Computed values

DFT (r2SCAN) predicts that MnNbO4 (space group I-4m2) has a volume of the unit cell (Z = 2) of 146.8 Å³.

DFT (r2SCAN) gives ZrIrPdGa (space group I-4m2) a unit cell volume of 127.9 Å³ and a number of atoms in the cell of 8.

DFT (LDA) predicts that lithium iodide (LiI) (space group Fm-3m) has a unit-cell volume of 195.5 Å³, a number of atoms in the cell of 8 and a volume per atom of 24.44 Å³.

DFT-PBEsol predicts that RuAu2O2F4 (space group C2/m) has a unit cell volume (18 atoms) of 280.9 Å³ and a volume per atom of 15.60 Å³.